DFT results

| formula | symmetry | system | functional | remark | result |
|---|---|---|---|---|---|
| Lu3Ru2Zn4 | #12 | on the lattice of La3Ru2Zn4 | r²SCAN+SOC | - | density of states N(E) averaged over approximately E_F ± 0.2 eV 0.508 states/eV per atom |
| KLi3Ti2F12 | R-3c | - | DFT (r2SCAN) | - | E_f -3.49 eV/atom |
| D022 VPt3 | I4/mmm | +1% biaxial strain in the (100) plane | PBEsol+DMFT | - | maximum PM-phase persistent d-shell moment 0.676 μB; largest equal-time local magnetic moment of any d shell 1.984 μB; quasiparticle mass renormalization 1.419 |
| GeSi2 | #141 | +1.6% biaxial strain in the (001) plane | DFT (PBEsol) | - | calculated energy band gap 0.15 eV |
| MgPbPAs | #24 | - | hybrid DFT (HSE06) | - | calculated min. direct gap 0.759 eV |
| Cu2HgO4 | #141 | - | DFT (r2SCAN) | - | E_hull 40 meV/atom; cohesive energy per atom 3.32 eV/atom; ρ 7.47 g/cm3; E_form (SOC) -0.523 eV/atom |
| ordered CdTe0.25Se0.75 | #25 | native tellurium interstitial, in the growth that favours it most | r²SCAN+rVV10 with HSE06 band edges | further charges may be stable | E_form (E_F at midgap) 2.09 eV |
| Ge2Se5 | C2/c | no spin | r²SCAN+rVV10 | - | V/N 31.1 Å3/atom |
| Mn4Co4GeSi3 | #6 | - | DFT (r2SCAN) | - | density of states at the Fermi level 0.17 per eV per atom |
| Mg4AgZn | #97 | - | DFT (r2SCAN) | - | Mg-site V_zz 1.03 ×10²¹ V/m²; η_Q(Mg) 0.87; unsigned quadrupole coupling constant (QCC) of Mg 4.96 MHz; highest Mg NQR frequency 1.34 MHz; Ag-site V_zz -5.48 ×10²¹ V/m²; η_Q(Ag) 0.00 |
| V6NiIr | #200 | - | DFT (r2SCAN) | - | calculated energy band gap 0.00 eV |
| cubic KMgF3(100)/cubic AlP(100) | - | - | r²SCAN+rVV10 | - | interfacial work of separation 1.01 J m-2; minimum distance across the interface d_min 1.82 Å; dipole-induced potential shift at the interface -1.36 eV |
| LiMgPtAs | #216 | - | DFT (r2SCAN) | - | density of states N(E) averaged over approximately E_F ± 0.2 eV 0.129 states/eV per atom; Hill-averaged shear modulus G_H 25.71 GPa; VRH-averaged elastic modulus E 71.02 GPa; elastic constant C11 108.6 GPa; elastic constant C12 95.42 GPa; elastic constant C44 57.86 GPa |
| C14H12BBrN2O2 | C2/m | - | r²SCAN+rVV10 | - | E_hull 248 meV/atom; cohesive energy per atom 5.18 eV/atom; ρ 1.67 g/cm3 |
| Ag8InAl2 | #2 | - | DFT (r2SCAN) | - | plasma energy 6.07 eV; rms electron group velocity at E_F 10.1 ×10⁵ m/s; ρ·λ 14.3 ×10⁻¹⁶ Ω m²; minimum plasma frequency 5.61 eV; max. plasma freq. 6.36 eV; resistivity–mean free path product along the best axis 13.2 ×10⁻¹⁶ Ω m² |
| Tl2TeI2Cl4 | I4/m | - | r²SCAN+rVV10 | - | average Bader volume of Tl 31.7 Å³; average Bader volume of Te 18.7 Å³; average Bader volume of I 42.5 Å³; average Bader volume of Cl 30.2 Å³ |
| CuMnGaS4 | #91 | - | DFT (r2SCAN) | - | effective hole mass parallel to the ab plane 0.86 m_e; m_h* along c 0.81 m_e |
| Ge3Si13 | P1 | N on Ge's site, site 1a at 0 0 0, in the growth that favours it most | r²SCAN with HSE06 band edges | - | E_form (E_F at midgap) 3.45 eV |
| ScHfIn6 | P4/mmm | - | DFT (r2SCAN) | - | intensity reflection coefficient at 450 nm 59 %; intensity reflection coefficient at 550 nm 65 %; intensity reflection coefficient at 633 nm 65 %; intensity reflection coefficient at 650 nm 65 % |
| calcium orthostannate | #74 | at 300 K | DFT (r2SCAN) | - | phonon frequency below which 50% of the heat is carried for a grain size of 100 nm 87 1/cm; phonon frequency below which 90% of the heat is carried for a grain size of 100 nm 248 1/cm |
| Y3Au7Si4 | #71 | - | DFT (r2SCAN) | - | calculated energy band gap 0.00 eV |
| Ba2S3 | I41md | - | r²SCAN + SOC | - | electrical conductivity per relaxation time σ/τ of the undoped material at 900 K 0.00032 ×10¹⁸ per Ω m s |
| Y3Ni4Si4 | #71 | - | DFT (r2SCAN) | - | position of the reflectivity dip 420 nm; R at the reflectance dip 30 % |
| double perovskite La2MgGeO6 (02-21) | - | - | DFT (r2SCAN) | - | surface formation energy 1.45 J m-2 |